DFT results

Ba2Cu2ZrS5 (C2/m) was studied in r2SCAN, where its energy above hull (E_hull) equals 0.0 meV/atom, its atomization energy per atom equals 4.91 eV per atom and its density equals 4.86 g/cm3.